First-principles data

orthorhombic intermetallic GdMnFe (Imma) by r2SCAN meta-GGA => unit cell volume (12 atoms) 224.0 Å³, volume per atom 18.67 Å³
orthorhombic Ca3Au6Si5Ge (Fmm2) by PET-OMat-S (machine-learned potential) => unit cell volume (Z = 4) 1180 Å³